Computed values

According to PBE, Cs2CdHfS4 (Fddd) has a total magnetic moment per formula unit of 0.00 μB.

According to r2SCAN, Ag3Fe2TaO6 (C2/m) has a total magnetic moment of 0.00 μB/formula unit.

According to r2SCAN, rubidium lithium mercury fluoride (Rb₃Li₂HgF₉) (P3̄m1) has a magnetic moment of 0.00 μB/formula unit.

According to r2SCAN+U+rVV10, rubidium titanium bromide (RbTi₂Br₈) (P1̄) has a magnetic moment per formula unit of 1.00 μB.